Computed values

Compound & Space group & Theory & Result \\
\hline
AuLi$_2$Sn & F$\bar{4}$3m & r2SCAN & formation energy -0.5 eV/atom \\
KSe$_4$SiY & P2$_1$ & r2SCAN+rVV10 & density 4.09 g/cm³; energy above competing phases -35 meV/atom; cohesive energy 4.41 eV/atom \\